Computed values

With r2SCAN+U, we obtain for BiCrO3 (R3c) a dE_g/dP of -12.4 meV/GPa, a calculated ∂E$_g$/∂(ln V) of 1.66 eV, a calculated V(∂E$_g$^dir/∂V) of 1.14 eV, a volume dependence of the magnetic moment, ∂ln m/∂ln V of 0.19 and a K of 133 GPa. With r2SCAN+U, we obtain for AlCrO$_3$ (R-3, #148) a dE_g/dP of 10.0 meV/GPa, a calculated ∂E$_g$/∂(ln V) of -2.45 eV, a calculated V(∂E$_g$^dir/∂V) of -2.55 eV, a volume dependence of the magnetic moment, ∂ln m/∂ln V of 0.24 and a K of 245 GPa.